## Y2MnNi3Ga4 in P-4m2
r2SCAN results
bulk modulus: 109 GPa

## BiNiTaO6 in P4_2nm
r2SCAN+U results
bulk modulus: 176 GPa

## Cs4Si4Te3Se7 in P2_13
r2SCAN+rVV10 results
bulk modulus: 11 GPa

## BaSeO4 in P21/c
r2SCAN results
bulk modulus: 52 GPa

## Cd3PbSe4 in Pm-3m, keeping the Cd3PbS4 lattice
LDA results
bulk modulus: 126 GPa

## TaCo in Immm
PBEsol results
bulk modulus: 249 GPa

## HgZn(SCN)4 in I-4
r2SCAN results
bulk modulus: 9 GPa

## KSbF6 (potassium hexafluoroantimonate(V)) in Ia-3
r2SCAN results
bulk modulus: 20 GPa

## Ga2AlP3 in I-4m2
r2SCAN results
bulk modulus: 89 GPa

## Ra2Sb in I4/mmm
r2SCAN+rVV10 results
bulk modulus: 24 GPa

## Rb4H2S in I4_1/amd
r2SCAN+rVV10 results
bulk modulus: 15 GPa

## Rb2Au3Pb in Pmma
r2SCAN results
bulk modulus: 32 GPa

## AgScS2 in I-42d
PBEsol results
bulk modulus: 64 GPa

## SrAl2 in Imma
r2SCAN results
bulk modulus: 47 GPa

## Mg3FeSi2O8 in Pmc2_1
r2SCAN+U results
bulk modulus: 135 GPa
observed: Mg1.5Fe0.5SiO4 (alloy, wadsleyite, Imma): bulk modulus 173 GPa (298 K, isothermal)

## Sc5Ge2Te2 in Cmce
PBEsol results
bulk modulus: 79 GPa